DFT results

We ran PBEsol+DMFT on In3 Ni2 (P-3m1, No. 164) and found that its electronic specific heat coefficient Cel/T is 4.615 mJ/(mol K²). When amorphous ITZO (Sn:In:Zn = 45:42:13) is calculated with r2SCAN+rVV10 (remark: a learned potential made the glass), the vibrational contribution to the entropy at room temperature is 2.56 k_B per atom and the zero-point energy per atom is 63.9 meV per atom. When Cu1 Zn2 (danbaite, cubic) is measured, the density is 7.36 g/cm³ (calculated from cell, X-ray). When Cu1 Zn2 (Cmcm, No. 63) is calculated with DFT (r2SCAN), the formation energy relative to the convex hull is 34 meV per atom, the cohesive energy Ec is 2.36 eV atom⁻¹, the density of states at the Fermi level is 0.24 per eV per atom, the bare linear specific-heat coefficient γb is 1.71 mJ/(mol K²) and the calculated density is 8.27 g/cm³. When La2 Sc2 Se5 Te1 (Amm2, No. 38) is calculated with a learned potential, harmonic, at constant volume, without any electrons' part, on a structure that the potential relaxed and DFT didn't, the harmonic phonon heat capacity at 298 K calculated with a machine-learned potential is 238 J/(mol K).